Computed values

formula	method	remark	result
tetragonal zinc germanium arsenide (101) on top of tetragonal zinc tin arsenide (101), lattice match 2	r2SCAN+rVV10 with HSE06 band edges	not checked against measurements	valence offset (film less substrate) 0.01 eV; conduction offset (film less substrate) 0.39 eV
monoclinic strontium metaniobate (101) on top of hexagonal molybdenum diselenide (0001)	r2SCAN+rVV10 with HSE06 band edges	-	valence offset (film less substrate) -2.72 eV; conduction offset (film less substrate) 0.385 eV
cubic holmium oxide (110) on top of rhombohedral lanthanum aluminate (11-20)	r2SCAN+rVV10 with HSE06 band edges	4f levels left out	valence offset (film less substrate) 0.20 eV; conduction offset (film less substrate) 0.49 eV
Fm-3m CaO(100) on Immm Na2PtO2(001)	r2SCAN+rVV10 with HSE06 band edges	-	valence offset (film less substrate) -1.00 eV; conduction offset (film less substrate) 1.12 eV
orthorhombic CaPtO3(010) on top of hexagonal molybdenum ditelluride (0001)	r2SCAN+rVV10 with HSE06 band edges	-	valence offset (film less substrate) -0.220 eV; conduction offset (film less substrate) 1.68 eV
tetragonal Rb2HgO2(001) on top of cubic ruthenium disulfide (100)	r2SCAN+rVV10 with HSE06 band edges	-	valence offset (film less substrate) 1.15 eV; conduction offset (film less substrate) 2.80 eV
hexagonal SrAgP(10-12) on top of tetragonal MgAs4(101)	r2SCAN+rVV10 with HSE06 band edges	-	valence offset (film less substrate) 0.73 eV; conduction offset (film less substrate) 0.27 eV
orthorhombic copper cadmium germanium sulfide (010) on top of cubic lead selenide (111)	r2SCAN+rVV10 with HSE06 band edges	-	valence offset (film less substrate) -1.51 eV
Fd-3m Mg2GeO4(110) on Fd-3m ZnRh2O4(110)	r2SCAN+rVV10 with HSE06 band edges	-	valence offset (film less substrate) -2.26 eV; conduction offset (film less substrate) 0.0521 eV
tetragonal bismuth oxyfluoride (001) on top of tetragonal CdZnTe2(100) [zincblende (110)]	r2SCAN+rVV10 with HSE06 band edges	-	valence offset (film less substrate) -2.72 eV
cubic silicon(110) on top of tetragonal silver aluminum sulfide (110)	r2SCAN+rVV10	this method missed its lab check	valence offset (film less substrate) 1.45 eV; conduction offset (film less substrate) -0.33 eV
P21/c Ag2SiS3(10-1) on P21/m PbTi3O7(001)	r2SCAN+rVV10 with HSE06 band edges	-	valence offset (film less substrate) 0.21 eV; conduction offset (film less substrate) -0.57 eV